Calculated properties

1. Ti2TaFe (I4/mmm, tetragonal): DFT-PBEsol (remark: doubtful: it relaxed to a cell whose proportions differ from the given one's by over 8%) net magnetic moment 0.15 μB per formula unit